Calculations on Y₃CuSe₂ (C2/m, #12) with DFT-r2SCAN (remark: metallic, and in good metals electrons carry most of the heat) yield a B/G of 2.02, a longitudinal speed of sound of 4.62 km/s, a shear-wave speed c_s of 2.52 km/s, an average sound speed v_avg of 2.81 km/s, a Debye temperature θ_D of 291 K and a minimum lattice thermal conductivity κ_min of 0.65 W/(m·K).

With DFT-r2SCAN, we obtain for HfPt5 (Cmmm) (remark: metallic, and in good metals electrons carry most of the heat) a B/G of 2.82, a longitudinal speed of sound of 4.26 km/s, a shear-wave speed c_s of 2.09 km/s, an average sound speed v_avg of 2.35 km/s, a Debye temperature θ_D of 278 K and a minimum lattice thermal conductivity κ_min of 0.74 W/(m·K).